Simulation summary

Bi3Pd4Sr2 (Cmce, no. 64) / r2SCAN / states at Fermi level with spin-orbit coupling 0.35 per eV per atom
VHf10Sb5 (I422, no. 97), Mössbauer hyperfine parameters of 121Sb / r2SCAN / mean isomer shift against InSb 2.52 mm/s
P4Se5 (P21) / r2SCAN+rVV10 / shear modulus 8 GPa / Young's modulus 19 GPa
SnInHf4B2 (P-6m2, no. 187) / r2SCAN / field gradient Vzz (In) -28.2 ×10²¹ V/m² / field gradient's asymmetry (In) 0.00 / quadrupole coupling size (In) 527 MHz / highest NQR line (In) 87.8 MHz / field gradient Vzz (Sn) -32.9 ×10²¹ V/m² / field gradient's asymmetry (Sn) 0.00
Ni4ZrB (P6/mmm, no. 191) / r2SCAN (remark: metallic, and in good metals electrons carry most of the heat) / bulk over shear modulus 2.20 / longitudinal sound speed 6.47 km/s / transverse sound speed 3.44 km/s / mean sound speed 3.84 km/s / Debye temperature 507 K / minimum lattice thermal conductivity 1.5 W/(m K)
Pb2Sn2MgS5 (R3m), at 4 GPa / PET-OMAD-S (machine-learned potential) / volume 21.8 Å³/atom
AuLaO2 (R-3m, no. 166) / r2SCAN / net moment 0.00 μB/atom
TaRb2FrTe4 (I-42m, no. 121) / r2SCAN+rVV10 / theoretical least direct gap 1.58 eV / theoretical band gap with spin-orbit coupling 1.47 eV / theoretical least direct gap with spin-orbit coupling 1.47 eV
Cu2SiO4 (I-42d, no. 122) / r2SCAN+U / density 4.65 g/cm³ / energy above competing phases 143 meV/atom
Ge5SSe2Te2 (R-3m, no. 166), pressure: 1 GPa / PBEsol / volume 22.3 Å³/atom
C6Al2Cl10N2S4 (P-1) / r2SCAN+D3(BJ) / longest distance from N to its first shell of neighbours 1.339 Å
Rh2B (Fdd2) / r2SCAN / plasma frequency 3.17 eV / rms Fermi velocity 2.30 ×10⁵ m/s / resistivity times mean free path 12.8 ×10⁻¹⁶ Ω m² / lowest plasma frequency 2.85 eV / highest plasma frequency 3.40 eV / resistivity times mean free path along best axis 12.0 ×10⁻¹⁶ Ω m²
Al8P5Sb3 (Pm, no. 6) / r2SCAN / lowest optical phonon at the zone centre (negative if imaginary) 48.92 cm⁻¹
AlMg2CuSe4 (I-42m, no. 121), selenium-site vacancy (V_Se) / r2SCAN with HSE06 band edges / zero phonon line (electron capture at charge +2) 1.53 eV / relaxation energy (electron capture at charge +2) 1.17 eV / mean phonon energy (electron capture at charge +2) 14 meV / lower bound on the Huang Rhys factor (electron capture at charge +2) 81.6 / classical barrier to nonradiative capture (electron capture at charge +2) 0.03 eV
K2TeBr4 (I4/mmm, no. 139) / r2SCAN+rVV10 / field gradient Vzz (Br) 30.7 ×10²¹ V/m² / field gradient's asymmetry (Br) 0.25 / quadrupole coupling size (Br) 229 MHz / highest NQR line (Br) 116 MHz
fcc iridium (Fm-3m, no. 225), dilute-limit Ti incorporation / r2SCAN (remark: it replaces Ir) / heat of solution from its element -2.92 eV / heat of solution at saturation 0.36 eV / change of volume 0.3 Å³ per solute atom / strongest binding with a neighbouring vacancy -0.31 eV
Ti3C (Immm, no. 71) / r2SCAN / interband ε2 (0.5 eV) 27 / interband ε2 (0.75 eV) 23 / interband ε2 (1 eV) 28 / interband ε2 (1.25 eV) 25 / interband ε2 (1.5 eV) 22 / interband ε2 (2 eV) 17
GaN, As migration by the interstitial mechanism, wurtzite, charge -1 / RPA+ on HSE06's orbitals (remark: In r2SCAN a form with the displaced host atom further from the guest, or the host further rearranged, lies up to 0.3 eV below the lowest compact form; In earlier runs, with structures that HSE06 relaxed itself, its barrier was 1.95 eV, so r2SCAN's may not suit this or the later methods; this method missed its lab check) / migration barrier (within the (0 0 1) plane) 1.61 eV
Ca3Pd2Ag2 (Cmmm) / r2SCAN / width of hyperbolic range 0.00 eV / mean interband ε2 from 800 to 2500 nm 15
zincblende gallium(III) antimonide, defect pair of a silicon substitutional on antimony and a gallium-site vacancy (Si_Sb–V_Ga) / r2SCAN (remark: Si_Sb–v_Ga can rearrange into a lower defect) / transition level above valence band (-2/-3) 0.41 eV
(Nb0.75Bi0.25)2O5 (C2/c, no. 15), random-alloy phase / r2SCAN / mixing energy 4.2 meV/atom / interaction parameter 0.078 eV per shared site / density 6.20 g/cm³ / volume above Vegard's law -0.1 %
Ge2Se3S (Cm, no. 8), (40-1)-oriented surface, Se termination above Se, from the bulk band edges / HSE06 / surface electron affinity 4.29 eV
AlCdAu2Li4 (P-4m2, no. 115) / r2SCAN / interband ε2 (3 eV) 2.9 / interband ε2 (5 eV) 6.3
RuLa2LiO6 (C2/m, no. 12) / PBEsol+DMFT / largest lasting moment of a d shell in the paramagnet 2.305 μB / largest instantaneous moment of a d shell 2.629 μB